DFT results

r²SCAN predicts that Cs2SnICl3 (I4mm) has a r²SCAN bandgap excluding SOC of 1.67 eV.
r²SCAN gives the (100) face of europium aluminum borate (C2) (O-terminated, with half a layer of O, AlB, half a layer of O and O beneath) a sphere-integrated magnetic moment of the topmost europium atoms of 6.01 μ_B.